Task: estimate the Boltzmann equation in the hybrid HSE06 result for CaBeF4 (I41/a) (temperature: 100).
Answer: average κL at 100 K (HSE06, BTE) 15.30 W/(m·K), smallest principal value of the HSE06 BTE lattice thermal conductivity tensor at 100 K 10.83 W/(m·K), κph anisotropy ratio (max/min, 100 K, HSE06-BTE) 1.62, average phonon linewidth as a percentage of frequency at 100 K from a BTE calculation at the HSE06 level 0.51 % and relative coherence contribution to the lattice thermal conductivity at 100 K (BTE, HSE06) 0.68 %